We ran PBEsol on Sn₂CuCo in P6̄m2 and found that its unit cell volume (8 atoms) is 138.3 Å³. We ran PET-OMat-S (machine-learned potential) on TiHg in P4/nmm and found that its unit cell volume (Z = 2) is 76.52 Å³. When Al₅CoFe₄ in P4/mmm is calculated with r2SCAN, the unit cell volume is 124.9 Å³ and the number of atoms in the cell is 10. We ran PBEsol on SnPbSTe in P2₁/m and found that its unit cell volume (8 atoms) is 225.7 Å³.